Task: estimate the PBEsol result for Ti$_{2}$PdZn (space group P4/mmm).
Answer: cell volume 60.45 Å³ and number of formula units Z 1

Task: estimate the PBEsol result for PtNiGeSi (space group Pmn21).
Answer: cell volume (Z = 2) 113.0 Å³

Q: What does rVV10 give for Pd$_{3}$TeS$_{3}$Se$_{2}$ (space group Cm)?
A: The cell volume (Z = 2) is 364.7 Å³.

Q: What does r2SCAN give for LaErAl$_{4}$ (space group P6/mmm)?
A: The cell volume is 133.7 Å³ and the number of formula units Z is 1.

Q: What does r²SCAN+U give for Li6V9O8(PO4)4 (space group P-3m1)?
A: The cell volume is 410.7 Å³ and the number of formula units Z is 1.

Task: estimate the r2SCAN result for Sr$_{2}$NiSi$_{2}$ (space group C2/m).
Answer: cell volume 466.4 Å³ and number of formula units Z 4

Task: estimate the r2SCAN result for InGa$_{4}$PAs$_{4}$ (space group R3m).
Answer: cell volume (hexagonal axes) 700.1 Å³, number of formula units Z 3 and volume per atom 23.34 Å³

Q: What does PBEsol give for Sc8Te3S5Se2 (space group P1)?
A: The cell volume is 384.9 Å³ and the number of atoms in the cell is 18.

Q: What does rVV10 give for HfTiSe$_{4}$ (space group Cm)?
A: The cell volume (48 atoms) is 1162 Å³ and the volume per atom is 24.20 Å³.

Q: What does HSE06 give for SrSc2O4 (space group Pnma)?
A: The cell volume (28 atoms) is 347.8 Å³ and the volume per atom is 12.42 Å³.

Q: What does PBE give for Sn2STe (space group P4/mmm)?
A: The cell volume is 116.9 Å³ and the number of formula units Z is 1.

Task: estimate the r²SCAN+U result for Cu11O2(AsO4)6 (space group P-1).
Answer: cell volume (Z = 1) 488.9 Å³

Q: What does PET-OMAD-S (machine-learned potential) give for Zn$_{3}$WN$_{4}$ (space group I$\bar{4}$2m)?
A: The cell volume (16 atoms) is 192.6 Å³ and the volume per atom is 12.04 Å³.

Task: estimate the AM05 result for Ir2NiAgAl4 (space group Cmmm).
Answer: cell volume 216.3 Å³ and number of atoms in the cell 16

Task: estimate the PET-OMAD-S (machine-learned potential) result for Sc$_{2}$PdCdZn$_{2}$ (space group Amm2).
Answer: cell volume (Z = 4) 416.6 Å³ and volume per atom 17.36 Å³

Q: What does PBEsol give for RhPt$_{2}$Al$_{3}$ (space group P4/mmm)?
A: The cell volume (6 atoms) is 83.62 Å³.